First-principles data

We ran r2SCAN on intermetallic YZrCu4 (space group P4/mmm) and found that its field gradient Vzz (Y) is -0.61 ×10²¹ V/m², its field gradient's asymmetry (Y) is 0.00, its field gradient Vzz (Zr) is 3.32 ×10²¹ V/m², its field gradient's asymmetry (Zr) is 0.00, its quadrupole coupling size (Zr) is 14.1 MHz and its highest NQR line (Zr) is 4.24 MHz.

We ran r2SCAN on CaYCuTeS2 (space group Cmcm) (600 K) and found that its lattice thermal conductivity (a) is 1.9 W/(m K), its lattice thermal conductivity (b) is 0.83 W/(m K) and its lattice thermal conductivity (c) is 1.6 W/(m K).

We ran r2SCAN on NbVWMo2 (space group P21/m) and found that its electrons per atom (filled shells, Nb 4d) is 4.3, its band centre from the Fermi level (filled shells, Nb 4d) is -2.19 eV, its electrons per atom (filled shells, V 3d) is 3.8, its band centre from the Fermi level (filled shells, V 3d) is -1.54 eV, its electrons per atom (filled shells, W 5d) is 4.9 and its band centre from the Fermi level (filled shells, W 5d) is -2.45 eV.

We ran PBEsol on intermetallic MnFe2Pd3 (space group P4/mmm) (same cell size and shape as MnFe2Co3) and found that its lowest optical phonon at the zone centre (negative if imaginary) is 139.6 cm⁻¹.

We ran r2SCAN on La4AlN3 (space group I4mm) and found that its bulk modulus is 91 GPa.

When the Va_Mg defect in Mg3TeO6 (space group R-3) is calculated with r2SCAN with HSE06 band edges, the transition level above valence band (-1/-2) is 2.47 eV and the transition level below conduction band (-1/-2) is 2.63 eV.

We ran r2SCAN on francium actinium oxide (FrAcO2) (space group P6_3/mmc) and found that its mean Bader basin volume (Fr) is 36.1 Å³, its mean Bader basin volume (Ac) is 23.0 Å³ and its mean Bader basin volume (O) is 17.5 Å³.

When the In_Cd defect in mercury cadmium telluride (HgCd7Te8) (space group F-43m) (24g site at (0.0, 0.25, 0.25)) is calculated with r2SCAN+rVV10 with HSE06 band edges, the transition level above valence band (+1/0) is 1.27 eV and the transition level below conduction band (+1/0) is 0.01 eV.

We ran r2SCAN on LiHfAl6 (space group P4/mmm) and found that its unscreened plasma energy of free electrons is 5.98 eV, its least unscreened plasma energy over polarisations is 5.79 eV, its lowest plasmon is 15.94 eV, its sunlight absorbed by an opaque piece is 35 %, its daylight through a 10 nm film is 11 % and its width of hyperbolic range is 0.00 eV.

We ran r2SCAN+rVV10 on rubidium titanium bromide (Rb2TiBr6) (space group Fm-3m) and found that its electron density of states mass is 7.7 m_e, its effective density of conduction states at 300 K is 5.3e+20 per cm³, its distance to the next conduction band is 0.00 eV, its hole mass is 1.4 m_e, its hole density of states mass is 5.6 m_e and its effective density of valence states at 300 K is 3.4e+20 per cm³.

When K3Tb3PaS8 (space group R-3m) is calculated with r2SCAN+rVV10 (remark: 4f levels left out), the energy above hull is 21 meV/atom, the density is 4.34 g/cm³, the net moment without 4f moments is 1 μB per formula unit and the formation energy with spin-orbit coupling is -2.116 eV/atom.

When rubidium strontium indium antimonide (Rb2SrInSb2) (space group Ibam) is calculated with r2SCAN+rVV10, the states at Fermi level with spin-orbit coupling is 0.28 per eV per atom.

When strontium copper tungsten oxide (SrCuW2O8) (space group P-1) is calculated with r2SCAN, the sizes of spin moments (with spin-orbit coupling, Cu) is 0.66 μB.

When GaAs5Se6Te3 (space group P3m1) (+3% biaxial strain parallel to (0001), zero out-of-plane strain) is calculated with rev-vdW-DF2, the energy relative to the unstrained cell is 15.70 meV/atom and the mean in-plane stress, positive in tension is 3.266 GPa.

When Au4MnNiGe2S8 (space group Amm2) is calculated with PBEsol, the net magnetic moment is 0.27 μB/atom.

We ran rev-vdW-DF2 on niobium tin sulfide (NbSn2S6) (space group C2/m) and found that its formation energy is -0.68 eV/atom.

When Sn2SiSe3S (space group Cc) is calculated with r2SCAN, the formation energy is -0.46 eV/atom.

When hafnium zirconium nickel phosphide (HfZrNiP) (space group P2_1/m) is calculated with r2SCAN, the absorption of a small sphere in water (400 to 700 nm) is 14 μm²/μm³ and the absorption of a small sphere in water (700 to 1350 nm) is 6.6 μm²/μm³.

We ran r2SCAN with spin–orbit coupling on hole transport in InSnSbSe (space group R3m) (remark: The undoped crystal's own electrons and holes change the coefficient by 10 μV/K or more up to 10²⁰ per cm³ at 300 K, up to 10²⁰ at 600 K and up to 10²¹ at 900 K, and the second set's often at heavier doping and lower temperature too. Those values hang on the overlap, and on giving electrons and holes the same relaxation time. r2SCAN can close a real gap. HSE06 gives these bands no gap) and found that its Seebeck coefficient at 600 K (doping 1e+18 per cm³) is 27 μV/K, its Seebeck coefficient at 600 K (doping 1e+19 per cm³) is 29 μV/K, its Seebeck coefficient at 600 K (doping 1e+20 per cm³) is 46 μV/K and its Seebeck coefficient at 600 K (doping 1e+21 per cm³) is 41 μV/K.

When wolframite-type GaTaO4 (600 K) is calculated with r2SCAN, the frequency below which heat is carried (50%) is 76 cm-1 and the frequency below which heat is carried (90%) is 319 cm-1.

We ran r2SCAN on intermetallic LaMg5 (space group Cmmm) and found that its unscreened plasma energy of free electrons is 3.96 eV, its least unscreened plasma energy over polarisations is 3.52 eV, its lowest plasmon is 10.73 eV, its plasmonic quality −ε1/ε2 at 633 nm is 0.70, its sunlight absorbed by an opaque piece is 32 % and its daylight through a 10 nm film is 23 %.

We ran r2SCAN+rVV10 on C17H17N3Zn (space group C2/c) and found that its electron mass (at 20° from c) is 3.2 m_e, its electron mass (at 20° from the normal to the bc plane) is 12 m_e and its electron mass (along b) is 19 m_e.

When Na2TiTeO6 (space group R-3) is calculated with DD-RSH-CAM, the calculated widest gap near the Fermi level is 4.865 eV and the calculated gap between filled and empty levels is 4.865 eV.

When ilmenite-type MgGeO3 (space group R-3) (-3% uniaxial strain parallel to [0001]) is calculated with CHGNet 0.3.0+D3(BJ) (machine-learned potential), the energy relative to the unstrained cell is 4.730 meV/atom and the uniaxial stress, positive in tension is -5.299 GPa.